Simulation summary

We ran DFT-PBEsol on tetragonal SnHgCu₂S₄ in I4̄2m, tetragonal and found that its unit cell volume is 335.5 Å³ and its number of atoms in the cell is 16.
We ran DFT-r2SCAN on triclinic Ga₁₁ScGe₆O₃₀ in P1, triclinic and found that its unit cell volume (Z = 1) is 535.4 Å³ and its volume per atom is 11.15 Å³.
We ran HISS on orthorhombic TaLu₂N₃O in Immm, orthorhombic and found that its unit cell volume (14 atoms) is 182.6 Å³.
When Pt2Pd2Al3Zn in Fmm2 is calculated with SevenNet-0 (machine-learned potential) (remark: doubtful), the unit cell volume is 473.0 Å³ and the number of atoms in the cell is 32.
When orthorhombic CuAu₂ in Cmcm, orthorhombic is calculated with DFT-r2SCAN, the unit cell volume is 188.1 Å³ and the number of atoms in the cell is 12.
We ran DFT-PBEsol on orthorhombic TiCuIn₂S₄ in Amm2, orthorhombic and found that its unit cell volume (Z = 2) is 363.3 Å³.
When L10 MnGa in P4/mmm is calculated with DFT-r2SCAN, the unit cell volume (Z = 1) is 28.24 Å³.
We ran DFT (LDA) on monoclinic Sn₃GeS₄ in Cm, monoclinic and found that its unit cell volume is 361.9 Å³, its number of formula units Z is 2 and its volume per atom is 22.62 Å³.
We ran DFT-PBE on YNiC2 in Amm2 and found that its unit cell volume (8 atoms) is 97.98 Å³ and its volume per atom is 12.25 Å³.
We ran PET-OMAD-S (machine-learned potential) on Ag5Sn in P2/m and found that its unit cell volume (Z = 1) is 105.8 Å³ and its volume per atom is 17.63 Å³.
When cubic Mn₄ZrHf in F4̄3m, cubic is calculated with DFT-HSE06 (remark: doubtful), the unit cell volume is 435.6 Å³, the number of formula units Z is 4 and the volume per atom is 18.15 Å³.
We ran Stillinger-Weber (force field) on orthorhombic Zn₂SSe in Pmn2₁, orthorhombic and found that its unit cell volume (8 atoms) is 171.3 Å³.
When tetragonal IrRuLaB₂ in I4̄m2, tetragonal is calculated with PET-OMat-S (machine-learned potential), the unit cell volume (Z = 2) is 159.0 Å³.
When trigonal zirconium(IV) selenide in P3̄m1, trigonal is calculated with PBE+D3(BJ), the unit cell volume is 72.89 Å³, the number of formula units Z is 1 and the volume per atom is 24.30 Å³.
When KBiHfTiO6 in F-43m is calculated with DFT-PBEsol, the unit cell volume (40 atoms) is 506.4 Å³.
When RuCo2Si6 in P-3m1 is calculated with DFT (LDA), the unit cell volume is 116.5 Å³ and the number of atoms in the cell is 9.
When tetragonal AuAgRh₂Hf₈ in I4/mmm, tetragonal is calculated with DFT (LDA), the unit cell volume is 443.7 Å³ and the number of atoms in the cell is 24.
When orthorhombic NiZrGe₂ in Immm, orthorhombic is calculated with DFT-PBE, the unit cell volume is 137.3 Å³ and the number of formula units Z is 2.
We ran DFT-r2SCAN on rhombohedral WVNb₂C₃ in R3m, rhombohedral and found that its unit cell volume (hexagonal axes) is 243.9 Å³ and its number of atoms in the cell is 21.
We ran MS2 on hexagonal SiGe in P6̄m2, hexagonal and found that its unit cell volume is 85.48 Å³, its number of formula units Z is 2 and its volume per atom is 21.37 Å³.
When hexagonal W₃Al₂N₆ in P6₃/mcm, hexagonal is calculated with DFT-r2SCAN, the unit cell volume is 213.8 Å³, the number of formula units Z is 2 and the volume per atom is 9.720 Å³.
We ran DFT-r2SCAN on monoclinic SrBa₃ in P2/m, monoclinic and found that its unit cell volume is 508.8 Å³ and its number of atoms in the cell is 8.
When MgCd2Sc6Ga3 in C2/m is calculated with DFT-r2SCAN, the unit cell volume is 486.1 Å³ and the number of atoms in the cell is 24.
We ran DFT-r2SCAN on TaNbN2 in P3m1 and found that its unit cell volume is 52.19 Å³ and its number of atoms in the cell is 4.
When monoclinic US₂Br₂ in C2/m, monoclinic is calculated with r2SCAN+rVV10, the unit cell volume is 592.6 Å³ and the number of atoms in the cell is 20.
We ran GFN1-xTB (tight binding) on trigonal GaInP₂ in P3m1, trigonal and found that its unit cell volume is 193.1 Å³ and its number of atoms in the cell is 8.
When rhombohedral SnAlLi₅Ag in R3m, rhombohedral is calculated with PBE+D3(BJ), the unit cell volume (hexagonal axes) is 389.9 Å³, the number of formula units Z is 3 and the volume per atom is 16.25 Å³.
We ran DFT-PBEsol on tetragonal Zn₃STe₂ in I4/mmm, tetragonal and found that its unit cell volume is 251.9 Å³ and its number of formula units Z is 2.
When Hg4TeS3 in P-43m is calculated with DFT-PBEsol, the unit cell volume is 221.3 Å³ and the number of atoms in the cell is 8.
When tetragonal Li₂Ta₃ in I4/mmm, tetragonal is calculated with PET-OMat-S (machine-learned potential), the unit cell volume (10 atoms) is 179.0 Å³ and the volume per atom is 17.90 Å³.
We ran vdW-DF-cx on orthorhombic BiNa₂Tl in Pmmn, orthorhombic and found that its unit cell volume (Z = 2) is 228.1 Å³.
When Cd2SSe in P3m1 is calculated with Stillinger-Weber (force field), the unit cell volume (4 atoms) is 104.9 Å³.